Calculated properties

Within HSE06+D3, Bi2SeS2 (space group #166) is found to have a unit-cell volume (hexagonal axes, Z = 3) of 420.5 Å³.
Mo3SeCl7 (space group P3m1) was studied in r2SCAN+U+rVV10, where its unit-cell volume equals 271.0 Å³ and its number of atoms in the cell equals 11.
the In-Cu compound InCu5 (space group #164) was studied in DFT (PBEsol), where its unit-cell volume (6 atoms) equals 80.62 Å³ and its volume per atom equals 13.44 Å³.
scandium molybdenum nitride (Sc3MoN5) (space group #166) was studied in DFT (r2SCAN), where its unit-cell volume (hexagonal axes) equals 2590 Å³ and its number of formula units Z equals 24.
Within DFT (r2SCAN), CdMgHg2S3Se (space group #6) is found to have a unit-cell volume (8 atoms) of 207.1 Å³.
Sr3B4O6F6 (space group C2) was studied in hybrid DFT (HSE06), where its unit-cell volume (Z = 2) equals 421.8 Å³.
InBSb2 (space group P-4m2) was studied in hybrid DFT (HSE06), where its unit-cell volume equals 204.2 Å³ and its number of formula units Z equals 2.
Within r2SCAN+rVV10, copper gallium telluride (CuGa2Te4) (space group #121) is found to have a unit-cell volume (Z = 2) of 402.1 Å³ and a volume per atom of 28.72 Å³.
Within r2SCAN+rVV10, Tl2InTaS2 (space group R3m) is found to have a unit-cell volume (hexagonal axes) of 424.3 Å³ and a number of formula units Z of 3.
the La-Fe-Sn compound LaFeSn2 (space group #129) was studied in DFT (r2SCAN), where its unit-cell volume equals 208.0 Å³ and its number of formula units Z equals 2.
potassium yttrium bismuth selenide (K2YBiSe4) (space group #10) was studied in r2SCAN+rVV10, where its unit-cell volume equals 234.2 Å³ and its number of atoms in the cell equals 8.
Within DFT (PBE), URu3B2 (space group P6/mmm) is found to have a unit-cell volume (Z = 1) of 77.82 Å³.